Simulation summary

formula; symmetry; theory; result
Sr2Cu(BO3)2; P21/c; r2SCAN+U; "unit cell volume 271.7 Å³; number of atoms in the cell 22"
PuTiF6; P-1; r2SCAN+U; "unit cell volume 128.8 Å³; number of formula units Z 1"
rock salt scandium monosulphide; -; HSEsol; "volume of the conventional unit cell 135.7 Å³; number of atoms in the cell 8"
La2NH; R-3m; r²SCAN; "unit cell volume (hexagonal axes) 221.6 Å³; number of formula units Z 3; volume per atom 18.47 Å³"